{"compound": "CdZn25OS25", "space_group": "R3", "method": "r²SCAN", "volume of the unit cell (hexagonal axes) [Å³]": 3026, "number of formula units Z": 3}
{"compound": "LiAlSe2O8", "space_group": "C2/m", "method": "r²SCAN", "unit cell volume (24 atoms) [Å³]": 277.5}
{"compound": "Na7Ti12O28", "space_group": "Pm", "method": "r²SCAN", "unit-cell volume (47 atoms) [Å³]": 582.3}
{"compound": "WB4", "space_group": "P63/mmc", "method": "optB88-vdW", "unit-cell volume (10 atoms) [Å³]": 83.70}
{"compound": "VAsO5", "space_group": "P4/nmm", "method": "r2SCAN+D3(BJ)", "conventional cell volume (14 atoms) [Å³]": 171.9, "volume per atom [Å³]": 12.28}
{"compound": "BaBO3", "space_group": "P1", "method": "r²SCAN", "conventional cell volume [Å³]": 157.3, "number of formula units Z": 2}
{"compound": "RbPtBr3", "space_group": "C2/m", "method": "r2SCAN+rVV10", "volume of the unit cell [Å³]": 659.8, "number of formula units Z": 4, "volume per atom [Å³]": 32.99}
{"compound": "H4SnP2F2", "space_group": "C2/m", "method": "HSE06+D3(BJ)", "unit cell volume (Z = 2) [Å³]": 254.3}
{"compound": "Sr8Cr7WO32", "space_group": "P1", "method": "r²SCAN", "cell volume [Å³]": 695.5, "number of formula units Z": 1, "volume per atom [Å³]": 14.49}
{"compound": "Cl", "space_group": "C2/m", "method": "HSE06+D3", "unit cell volume [Å³]": 261.2, "number of atoms in the cell": 8, "volume per atom [Å³]": 32.65}
{"compound": "Ni2V2O7", "space_group": "C2/c", "method": "HSE06", "cell volume V [Å³]": 583.4, "number of formula units Z": 4}
{"compound": "SnC2Si2", "space_group": "Cm", "method": "MACE-MPA-0 (machine-learned potential)", "cell volume V (Z = 4) [Å³]": 289.6}
{"compound": "GeSi4C5", "space_group": "R3m", "method": "rev-vdW-DF2", "unit cell volume (hexagonal axes) [Å³]": 325.0, "number of formula units Z": 3}
{"compound": "ScZr7", "space_group": "P-6m2", "method": "r²SCAN", "cell volume V [Å³]": 188.4, "number of formula units Z": 1}
{"compound": "KLi2CrH6", "space_group": "Pnnm", "method": "r²SCAN", "conventional cell volume [Å³]": 212.0, "number of atoms in the cell": 20}
{"compound": "RuCo2PdSi8", "space_group": "P4/mmm", "method": "PET-OMAD-S (machine-learned potential)", "unit cell volume (Z = 1) [Å³]": 165.4, "volume per atom [Å³]": 13.78}
{"compound": "Hf2TaNi", "space_group": "P4/mmm", "method": "PBEsol", "volume of the conventional unit cell [Å³]": 69.95, "number of atoms in the cell": 4, "volume per atom [Å³]": 17.49}
{"compound": "ideal beta-cristobalite GeO2", "space_group": "Fd-3m", "method": "LDA", "unit cell volume (24 atoms) [Å³]": 491.7, "volume per atom [Å³]": 20.49}
{"compound": "MgZnTe2", "space_group": "R-3m", "method": "PBEsol", "unit-cell volume (hexagonal axes) [Å³]": 292.0, "number of formula units Z": 3}
{"compound": "K2OsNbO6", "space_group": "Fm-3m", "method": "r2SCAN+rVV10", "cell volume V [Å³]": 486.4, "number of formula units Z": 4}
{"compound": "Mg4Pt2PdAg", "space_group": "R-3m", "method": "PET-OMat-S (machine-learned potential)", "volume of the conventional unit cell (hexagonal axes, Z = 3) [Å³]": 397.1, "volume per atom [Å³]": 16.54}
{"compound": "GaPSe4", "space_group": "P-42c", "method": "r2SCAN+rVV10", "unit cell volume [Å³]": 330.5, "number of atoms in the cell": 12}
{"compound": "MnPdSi", "space_group": "P-62m", "method": "r²SCAN", "unit-cell volume [Å³]": 128.4, "number of formula units Z": 3}
{"compound": "Ta5Pd", "space_group": "Cmmm", "method": "PBEsol", "volume of the conventional unit cell (Z = 2) [Å³]": 204.7, "volume per atom [Å³]": 17.06}
{"compound": "Au2BrCl", "space_group": "I41md", "method": "PBE", "cell volume [Å³]": 483.8, "number of atoms in the cell": 16, "volume per atom [Å³]": 30.24}
{"compound": "HgSnGePAs", "space_group": "Pm", "method": "r2SCAN+rVV10", "volume of the unit cell (Z = 1) [Å³]": 122.6}
{"compound": "V15TlS2", "space_group": "I4/mmm", "method": "r²SCAN", "cell volume V (72 atoms) [Å³]": 1061}
{"compound": "V4MoIr5", "space_group": "P4/mmm", "method": "r²SCAN", "unit-cell volume [Å³]": 139.5, "number of formula units Z": 1}
{"compound": "CoFeB", "space_group": "Ima2", "method": "MACE-MPA-0 (machine-learned potential)", "unit cell volume [Å³]": 105.5, "number of formula units Z": 4}
{"compound": "Co3NiV8", "space_group": "Pm-3m", "method": "PET-OMat-S (machine-learned potential)", "volume of the unit cell (12 atoms) [Å³]": 171.0}
{"compound": "KH", "space_group": "Fm-3m", "method": "PET-OMat-S (machine-learned potential)", "cell volume (Z = 4) [Å³]": 185.3}
{"compound": "FePtSi2", "space_group": "P4/mmm", "method": "mBEEF", "volume of the conventional unit cell [Å³]": 49.07, "number of atoms in the cell": 4}